DFT results

DFT-r2SCAN predicts that Ti5VPb2O [Cm] has a unit cell volume of 292.0 Å³ and a number of formula units Z of 2.

DFT-r2SCAN predicts that Ba3Sr2La10Al6Mo4O35 [Immm] has a cell volume of 1562 Å³ and a number of formula units Z of 2.

DFT (LDA) gives C2F6Hg2O6S2 [P-1] a volume of the unit cell of 243.5 Å³, a number of atoms in the cell of 18 and a volume per atom of 13.53 Å³.

DFT-PBEsol gives W2Ir3Pt3 [P-6m2] a cell volume V of 117.6 Å³, a number of atoms in the cell of 8 and a volume per atom of 14.70 Å³.